crystal & symmetry & theory & remark & result \\
\hline
IrZnBa$_{2}$O$_{6}$ & Fm$\bar{3}$m & DFT-r2SCAN & - & energy above the hull (EAH) 0.0 meV/atom; E$_{coh}$ per atom 4.98 eV atom⁻¹; D$_{calc}$ 7.86 g/cm^3; formation energy with SOC -2.011 eV atom⁻¹ \\
Ga$_{2}$Au$_{4}$ScCa & R$\bar{3}$m & DFT-r2SCAN & - & plasma energy ħω_p 5.62 eV; r.m.s. Fermi speed 7.95 ×10⁵ m/s; ρλ 12.9 ×10⁻¹⁶ Ω m²; lowest Drude plasma frequency 4.53 eV; maximum plasma frequency 6.09 eV; ρ × λ (best axis) 11.2 ×10⁻¹⁶ Ω m² \\
Cu2DyGe2 & I4/mmm & DFT-r2SCAN & - & V$_{zz}$(Cu) -0.89 ×10²¹ V/m²; η$_{Q}$(Cu) 0.00; absolute value of the nuclear quadrupole coupling constant of copper 4.73 MHz; highest NQR transition frequency for Cu 2.36 MHz; V$_{zz}$(Ge) 5.61 ×10²¹ V/m²; η$_{Q}$(Ge) 0.00 \\
Al$_{2}$Au$_{3}$Y & Cmmm & DFT-r2SCAN & - & orbital-resolved DOS at E$_{F}$ for Y 4d (eV⁻¹ per Y atom) 0.75; orbital-resolved DOS at E$_{F}$ for Au 5d (eV⁻¹ per Au atom) 0.090; orbital-resolved DOS at E$_{F}$ for Al 3p (eV⁻¹ per Al atom) 0.33 \\
C8H11Cl2O2PPd & P-1 & r2SCAN+rVV10 & - & V$_{zz}$(P) -8.37 ×10²¹ V/m²; η$_{Q}$(P) 0.80 \\
Zr$_{3}$La & P4/mmm & DFT-r2SCAN & - & absorption cross section per unit volume of a small sphere in water from 400 to 700 nm 15 μm²/μm³; absorption cross section per unit volume of a small sphere in water from 700 to 1350 nm 3.3 μm²/μm³ \\
AgPSe$_{3}$ & C2/m & r2SCAN+rVV10 & elastically unstable & elastic stiffness C46 -0.2 GPa \\
Zn$_{3}$Ir$_{2}$Mg & Cmmm & DFT-r2SCAN & - & ρλ along the worst axis 19.0 ×10⁻¹⁶ Ω m² \\